Task: estimate the HSE06 + SOC result for positive charge carriers (holes) in chalcopyrite-type LiPN2.
Answer: Seebeck coefficient at 900 K (doping 1e+18 per cm³) 816 μV/K, Seebeck coefficient at 900 K (doping 1e+19 per cm³) 618 μV/K, Seebeck coefficient at 900 K (doping 1e+20 per cm³) 421 μV/K and Seebeck coefficient at 900 K (doping 1e+21 per cm³) 232 μV/K

Q: What does r²SCAN give for cubic tantalum aluminum carbide (Ta3Al2C) (P4132)?
A: The colour CIELAB (L*) is 78, the colour CIELAB (a*) is 1, the colour CIELAB (b*) is 4 and the colour CIELAB (C*) is 4.

Q: What does r2SCAN+rVV10 give for monoclinic C12H6O2S2 (P21/c)?
A: The energy of formation is 0.01 eV per atom.

Q: What does r2SCAN+rVV10 with dielectric-dependent hybrid r2SCAN band edges give for the Ga2AsP(100) [P-4m2] [zincblende (110)]/ZnSe(110) [F-43m] interface (remark: not checked against measurements)?
A: The valence offset (film less substrate) is 0.95 eV and the conduction offset (film less substrate) is 0.04 eV.

Task: estimate the DD-RSH-CAM result for a C dopant on an As site in monoclinic titanium rhodium iridium arsenide (Ti2RhIrAs2) (Pm) (Wyck. 1b, frac. coords. 0.12 0.5 0.88) (remark: further charges may be stable).
Answer: transition level above valence band (+1/-1) 0.25 eV and transition level below conduction band (+1/-1) 1.31 eV

Task: estimate the MACE-MPA-0 (machine-learned potential) result for Ga4AlSb3As2 (Imm2).
Answer: lowest optical phonon at the zone centre (negative if imaginary) 46.22 cm⁻¹

Q: What does r²SCAN give for rhombohedral intermetallic Ti3Nb2Ga2 (R-3m)?
A: The unscreened plasma energy of free electrons is 2.86 eV, the least unscreened plasma energy over polarisations is 2.65 eV, the lowest plasmon is 17.85 eV, the sunlight absorbed by an opaque piece is 42 %, the daylight through a 10 nm film is 18 % and the width of hyperbolic range is 0.00 eV.

Task: estimate the GGA-PBEsol result for tetragonal barium iridium oxide (Ba2IrO4) (I4/mmm) (biaxially strained by +1% in the (110) plane, cell otherwise fixed).
Answer: density of states within about 0.2 eV of the Fermi level 0.528 states/eV per atom, energy relative to the unstrained cell 2.656 meV/atom and mean in-plane stress, positive in tension 2.681 GPa

Q: What does r2SCAN with HSE06 band edges give for Si vacancy in SrMgSi (Pnma) (remark: further charges may be stable)?
A: The transition level above valence band (+2/+1) is 0.20 eV and the transition level below conduction band (+2/+1) is 0.16 eV.

Q: What does r²SCAN give for Cu4ZrS4 (I-42m) (-0.8% biaxial strain in the (110) plane)?
A: The lowest optical phonon at the zone centre (negative if imaginary) is 53.03 cm⁻¹, the mean electronic relative permittivity is 8.172 and the long-wavelength refractive index (mean over directions) is 2.859.

Task: estimate the r²SCAN result for monoclinic sodium manganese tantalum selenide (Na3Mn2TaSe6) (C2/m).
Answer: field gradient Vzz (Mn) 0.146 ×10²¹ V/m², field gradient's asymmetry (Mn) 0.07, quadrupole coupling size (Mn) 1.17 MHz, highest NQR line (Mn) 0.350 MHz, field gradient Vzz (Ta) -1.33 ×10²¹ V/m² and field gradient's asymmetry (Ta) 0.36

In the lab, GeTe (R3m) shows a hole mass of 0.3 m_e (2e+20 carriers per cm³, density-of-states).
Task: estimate the r2SCAN+rVV10 result for α-GeTe (R3m).
Answer: hole mass (in the ab plane) 0.15 m_e and hole mass (along c) 0.21 m_e